Simulation summary

## Cd1 F6 K1 Mn1 in Imma, No. 74
r²SCAN results
total spin moment: 0.00 μB/formula unit

## Cr1 N2 W1 in Amm2, No. 38
r²SCAN results
total spin moment: 0.00 μB/formula unit

## Co5 Cr1 Ir6 in Immm, No. 71
r²SCAN results
total spin moment: 10.70 μB/formula unit

## NaOsF6 in C2
GGA-PBEsol results
remark: another spin order may be lower
total spin moment: 3.00 μB/formula unit

## Cu3 Ni1 Pt2 in P3m1, No. 156
OFR2 results
remark: another spin order may be lower
total spin moment: 0.59 μB/formula unit

## Cr1 O5 Sr3 in I4/mcm, No. 140
PBE+U results
remark: other calculations of this phase find no net moment
total spin moment: 2.00 μB/formula unit

## Cu3 O12 Ru4 Sr1 in Im3̄, No. 204
vdW-DF-C09 results
total spin moment: 0.00 μB/formula unit

## Fe2PbO4 in Fd-3m
v2-sregTM results
remark: not the ground state
total spin moment: 9.20 μB/formula unit

## Ca1 F6 Re1 in R3̄m, No. 166
PBEsol+SOC results
remark: another spin order may be lower
total spin moment: 2.89 μB/formula unit

## ThOs2Ge2 in I4/mmm
GGA-PBEsol results
total spin moment: 0.00 μB/formula unit

## Cr1 Ir1 in Pmma, No. 51
r²SCAN results
total spin moment: 0.00 μB/formula unit

## Mg2 Pt1 in I4/mmm, No. 139
r²SCAN results
total spin moment: 0.00 μB/formula unit

## Ga2 Ge1 O5 in Pnnm, No. 58
r²SCAN results
total spin moment: 0.00 μB/formula unit

## ZrRu2 in Fd-3m
r²SCAN results
total spin moment: 0.00 μB/formula unit

## SrCu3Sn4O12 in Im-3
B3PW91 results
total spin moment: 3.0 μB/formula unit

## H2 N2 Th1 in P2₁, No. 4
r2SCAN+rVV10 results
total spin moment: 0.00 μB/formula unit